Formula; Space group; Functional; Result
Zr3N4; P63/m; r2SCAN meta-GGA; "volume of the unit cell 210.0 Å³; number of atoms in the cell 14"
Pb2BaCl6; P-31m; r²SCAN+rVV10; cell volume (9 atoms) 306.4 Å³
Zn3IrTi; P21/m; r2SCAN meta-GGA; "volume of the unit cell 149.7 Å³; number of formula units Z 2"
Nb2PdS6; C2/m; r²SCAN+rVV10; "volume of the unit cell (18 atoms) 350.1 Å³; volume per atom 19.45 Å³"
AgNi2Zr2; P4/mbm; optPBE-vdW; cell volume V (10 atoms) 168.9 Å³
AlCd2AgTe4; Pm; r2SCAN meta-GGA; "volume of the unit cell (8 atoms) 264.5 Å³; volume per atom 33.06 Å³"
SnZr3O8; Cm; rigid-ion Morse (force field); "unit cell volume (24 atoms) 355.5 Å³; volume per atom 14.81 Å³"
CsSc3Te4; P-3m1; r²SCAN+rVV10; "cell volume V 243.8 Å³; number of formula units Z 1"
Sn2GeO6; P42/mnm; r2SCAN meta-GGA; unit cell volume (Z = 2) 200.0 Å³
Mo8WNb2; C2/m; DFT (PBEsol); "cell volume V 345.6 Å³; number of formula units Z 2"
ZrCuZn2; F-43m; DFT (PBEsol); "conventional cell volume 238.6 Å³; number of atoms in the cell 16; volume per atom 14.91 Å³"
Cr3TiV2O12; Cm; r²SCAN+U; "unit cell volume 357.5 Å³; number of formula units Z 2"
Cu2SrO3; Cmmm; DFT-LDA; unit-cell volume (12 atoms) 151.9 Å³
rock-salt NaF; Fm-3m; MS2; "unit cell volume 97.52 Å³; number of atoms in the cell 8"
Sn2Bi5O12; C2/m; r2SCAN meta-GGA; unit-cell volume (Z = 2) 571.1 Å³
ZrGeO4; Cmmm; rigid-ion Morse (force field); cell volume V (Z = 2) 132.7 Å³